According to r2SCAN, MnFe [Pmma] has a hull distance of 138 meV atom⁻¹, an energy of cohesion of 3.81 eV per atom, a density of states at the Fermi level of 0.57 per eV per atom, a Sommerfeld constant without mass enhancement of 2.70 mJ/(mol K²) and a density of 6.89 g/cm³.
According to r2SCAN, monoclinic ZnAgIrLa₂ [P2₁/m, monoclinic] has a hull distance of 35 meV atom⁻¹, an energy of cohesion of 4.39 eV per atom, a density of states at the Fermi level of 0.59 per eV per atom, a Sommerfeld constant without mass enhancement of 7.00 mJ/(mol K²), a density of 8.63 g/cm³ and a formation energy per atom including spin-orbit coupling of -0.510 eV per atom.
According to PBEsol+DMFT, La2CoNiCu2Si4 [P4mm] (+1.5% biaxial strain in the (110) plane) has a Sommerfeld constant of 11.50 mJ/(mol K²).
According to r2SCAN, tetragonal RuMoNb₄ [P4/mmm, tetragonal] has a hull distance of 13 meV atom⁻¹, an energy of cohesion of 6.48 eV per atom, a density of states at the Fermi level of 0.48 per eV per atom, a Sommerfeld constant without mass enhancement of 6.84 mJ/(mol K²) and a density of 9.36 g/cm³.
According to r2SCAN, BaNb2O6 [C2/m] has a lattice vibrational entropy at 50 K of 20.7 J/(mol K), a lattice vibrational entropy at 100 K of 60.3 J/(mol K), a lattice vibrational entropy at 200 K of 136.8 J/(mol K), a lattice vibrational entropy at 298 K of 199.8 J/(mol K), a lattice vibrational entropy at 600 K of 333.9 J/(mol K) and a lattice vibrational entropy at 1000 K of 442.8 J/(mol K).
According to PBEsol, trigonal Mg₅CaSb₄ [P3̄m1, trigonal] has a lowest q = 0 optical phonon frequency ν_opt (minus sign if imaginary) of 45.95 1/cm, an α_V/3 (300 K) of 15.89 ppm/K, a Grüneisen γ(300 K) of 1.426, an isobaric heat capacity at 300 K of 241.2 J/(mol K) and an absolute entropy at 298.15 K of 372.2 J/(mol K).
At the r2SCAN level, Mg3Pd12Au [P4/mmm] shows a hull distance of 17 meV atom⁻¹, an energy of cohesion of 3.98 eV per atom, a density of states at the Fermi level of 0.94 per eV per atom, a Sommerfeld constant without mass enhancement of 35.5 mJ/(mol K²), a density of 10.52 g/cm³ and a formation energy per atom including spin-orbit coupling of -0.369 eV per atom.
According to PBEsol+DMFT, Sn3VS2Se6 [P3m1] has a Sommerfeld constant of 80.06 mJ/(mol K²).
At the r2SCAN level, rhombohedral Pt₃Pd₃Mn [R3̄, rhombohedral] shows a hull distance of 35 meV atom⁻¹, an energy of cohesion of 4.91 eV per atom, a density of states at the Fermi level of 1.16 per eV per atom, a Sommerfeld constant without mass enhancement of 19.18 mJ/(mol K²), a density of 15.17 g/cm³ and a formation energy per atom including spin-orbit coupling of -0.255 eV per atom.
At the r2SCAN level, tetragonal ordered LaIn₀.₂Ga₀.₈ [P4/mmm, tetragonal] shows a hull distance of 60 meV atom⁻¹, an energy of cohesion of 3.97 eV per atom, a density of states at the Fermi level of 0.46 per eV per atom, a Sommerfeld constant without mass enhancement of 2.16 mJ/(mol K²) and a density of 6.54 g/cm³.
According to PET-OMat, by thermodynamic integration, trigonal NiCa₃Si₆ [P3̄m1, trigonal] has a uMLIP-predicted melting point of 1108 K, a ΔH_fus (uMLIP) of 205 kJ/mol and a ΔV_fus/V from a universal MLIP of 1.3 %.
According to PBEsol+DMFT, the (110) surface plane of cubic InFe₂Nb [Fm3̄m, cubic] (t_film = 6.4 Å) has a Sommerfeld constant of 55.08 mJ/(mol K²).
According to r2SCAN, orthorhombic ZnRuY [Pnma, orthorhombic] has a hull distance of 67 meV atom⁻¹, an energy of cohesion of 4.28 eV per atom, a density of states at the Fermi level of 0.55 per eV per atom, a Sommerfeld constant without mass enhancement of 3.87 mJ/(mol K²) and a density of 7.61 g/cm³.
At the r2SCAN level, BaGe6 [Cmcm] shows a hull distance of 91 meV atom⁻¹, an energy of cohesion of 3.80 eV per atom, a density of states at the Fermi level of 0.31 per eV per atom, a Sommerfeld constant without mass enhancement of 5.18 mJ/(mol K²) and a density of 5.89 g/cm³.
According to r2SCAN, hexagonal RuFe₃Hf₂ [P6₃/mmc, hexagonal] has a hull distance of 110 meV atom⁻¹, an energy of cohesion of 5.81 eV per atom, a density of states at the Fermi level of 0.52 per eV per atom, a Sommerfeld constant without mass enhancement of 7.44 mJ/(mol K²), a density of 11.59 g/cm³ and a formation energy per atom including spin-orbit coupling of -0.312 eV per atom.
At the PBEsol+DMFT level, G-phase Al₁₂Mn (ε_biax = -1.5% in the (001) plane) shows a Sommerfeld constant of 7.83 mJ/(mol K²).